| formula | space group | theory | remark | total spin moment [μB/formula unit] |
|---|---|---|---|---|
| orthorhombic MgO₃Si | Pbca, No. 61 | DFT (r2SCAN) | - | 0.00 |
| orthorhombic InNd₂Ni₂ | Cmmm, No. 65 | DFT (r2SCAN) | 4f moments left out | 0.00 |
| Cs2KMgInSn3 | P212121 | DFT (r2SCAN) | - | 0.00 |
| orthorhombic GeLi₂S₃ | Imm2, No. 44 | r2SCAN+rVV10 | - | 0.00 |